Simulation summary

| Formula | Symmetry | Method | Remark | Magnetic moment per formula unit [μB] |
|---|---|---|---|---|
| RbFeTa2O7 | Pmc21 | PBE+U | - | 0.00 |
| LiZnVO4 (lithium zinc vanadate) | No. 24 | r2SCAN meta-GGA | - | 0.00 |
| Ca2Pd3Sb4 | I4/mmm | r2SCAN meta-GGA | - | 0.00 |
| RbLi2ScSb2 | P-3m1 | r2SCAN meta-GGA | - | 0.00 |
| ScTaC | No. 74 | r2SCAN meta-GGA | - | 0.00 |
| TaVO4 | No. 65 | DFT (PBE) | other calculations of this phase find no net moment | 2.00 |
| LiScPb | No. 194 | r2SCAN meta-GGA | - | 0.00 |
| Cr5Ge3 | No. 140 | DFT (PBE) | in its own antiferromagnetic order | 0.00 |
| Ca3Cu2Ge3 | Cmcm | r2SCAN meta-GGA | - | 0.00 |
| Ba4AuAsS3 | No. 194 | r2SCAN meta-GGA | - | 0.00 |
| Fe2B5C7 | Amm2 | DFT (PBEsol) | - | 0.00 |
| Ac2MnPtO6 | No. 14 | r²SCAN+U | - | 0.00 |
| CaC2-type barium dicarbide | - | r²SCAN+rVV10 | - | 0.00 |
| Ti4Fe3Ir | No. 123 | DFT (PBEsol) | - | 0.67 |
| Ba2W3As3 | No. 187 | r²SCAN+rVV10 | - | 0.00 |
| Sb2Si3O9 | No. 176 | HSE06+D3 | - | 0.00 |
| AcRu2As2 | I4/mmm | r²SCAN+rVV10 | - | 0.00 |
| InTa2Se4 | No. 44 | r²SCAN+rVV10 | - | 0.00 |
| Mg2FeO3 | P-3m1 | HSE06 hybrid DFT | the magnetic order is undecided | 4.00 |
| Y2O2(CN2) (yttrium oxide carbodiimide) | No. 194 | DFT (PBE) | - | 0.00 |
| MgMoO4 | P-1 | r2SCAN meta-GGA | - | 0.00 |
| NiCuSb2 | Pmma | r2SCAN meta-GGA | - | 0.00 |
| LaPt3Ge2 | No. 191 | r2SCAN meta-GGA | - | 0.00 |
| Cs4NiAs2 | No. 166 | r2SCAN meta-GGA | - | 0.00 |